Calculated properties

## Rb3Cu2CoCl9 (rubidium copper cobalt chloride) (#164)
r2SCAN+U results
DOS at the Fermi level: 0.16 per eV per atom
γ_band: 5.5 mJ/(mol K²)
crystal density: 3.62 g/cm³

## CaInF3 (calcium indium fluoride) (#160)
r²SCAN results
S_vib(50 K): 21.5 J/(mol K)
S_vib(100 K): 58.0 J/(mol K)
S_vib(200 K): 119.5 J/(mol K)
S_vib(298 K): 163.0 J/(mol K)
S_vib(600 K): 246.0 J/(mol K)
S_vib(1000 K): 308.5 J/(mol K)